Simulation summary

| formula | space group | functional | result |
|---|---|---|---|
| Mo2(ClF6)(PF6)F12 | No. 225 | optB86b-vdW | conventional cell volume 1920 Å³; number of formula units Z 4 |
| Nb5Ga4 | No. 193 | DFT-r2SCAN | conventional cell volume 298.3 Å³; number of formula units Z 2; volume per atom 16.57 Å³ |
| Mg3ZnSe3S | No. 123 | SevenNet-l3i5 (machine-learned potential) | conventional cell volume 158.8 Å³; number of formula units Z 1; volume per atom 19.85 Å³ |
| BaYb3O4 | No. 139 | DFT-r2SCAN | conventional cell volume 250.2 Å³; number of formula units Z 2; volume per atom 15.64 Å³ |
| BeCd2Zn2S5 | No. 44 | DFT-r2SCAN | conventional cell volume (Z = 2) 411.4 Å³ |
| Sn2S3Se | No. 8 | r2SCAN+rVV10 | conventional cell volume 286.8 Å³; number of formula units Z 2 |
| KAg3ZrSe4 | No. 215 | DFT-HSE06 | conventional cell volume 277.5 Å³; number of atoms in the cell 9 |
| NbZrGe2As2 | No. 99 | MACE-MPA-0 (machine-learned potential) | conventional cell volume 106.9 Å³; number of formula units Z 1; volume per atom 17.82 Å³ |
| Na3Li(NO3)4 | No. 155 | DFT-r2SCAN | conventional cell volume (hexagonal axes) 731.4 Å³; number of formula units Z 3 |
| SrAg2ZrF8 | No. 139 | DFT-r2SCAN | conventional cell volume (Z = 2) 345.8 Å³ |
| ScGaO3 | No. 8 | DFT-PBEsol | conventional cell volume (20 atoms) 234.2 Å³ |
| akimotoite (magnesium metasilicate) | No. 148 | DFT (LDA) | conventional cell volume (hexagonal axes) 256.9 Å³; number of atoms in the cell 30 |
| Au7Cd2Ag | No. 8 | DFT-r2SCAN | conventional cell volume 358.8 Å³; number of atoms in the cell 20 |
| NaLi5Mn3F18 | No. 5 | PBE+U | conventional cell volume (54 atoms) 623.7 Å³ |
| AlZrZn2 | No. 123 | DFT-HSE06 | conventional cell volume (Z = 1) 67.96 Å³ |
| Zr4MoC5 | I4/m | DFT-r2SCAN | conventional cell volume 248.0 Å³; number of formula units Z 2; volume per atom 12.40 Å³ |
| PtPd2Ni6 | No. 12 | DFT-PBEsol | conventional cell volume 215.8 Å³; number of formula units Z 2 |
| CsAuBrCl2 | No. 139 | DFT-r2SCAN | conventional cell volume (Z = 4) 646.6 Å³; volume per atom 32.33 Å³ |
| Ni12Au2HgSn5 | No. 42 | r2SCAN+rVV10 | conventional cell volume 2277 Å³; number of atoms in the cell 160 |
| Hf4RhCu3 | No. 47 | DFT-r2SCAN | conventional cell volume (8 atoms) 134.6 Å³; volume per atom 16.83 Å³ |
| potassium gallium disulfide | No. 122 | DFT-r2SCAN | conventional cell volume 402.9 Å³; number of formula units Z 4 |
| ZrTiIr4Cu2 | No. 123 | DFT-r2SCAN | conventional cell volume 230.7 Å³; number of formula units Z 2 |
| RbGaF4 | No. 119 | DFT (LDA) | conventional cell volume 191.1 Å³; number of atoms in the cell 12 |
| TiS | P63/mmc | DFT-r2SCAN | conventional cell volume (Z = 2) 59.28 Å³; volume per atom 14.82 Å³ |